Simulation summary

Calculations on Y3Al2Ge4 (space group P-1) with r2SCAN yield a R at λ = 450 nm of 53 %, a R at λ = 550 nm of 56 %, a R at λ = 633 nm of 56 % and a R at λ = 650 nm of 56 %.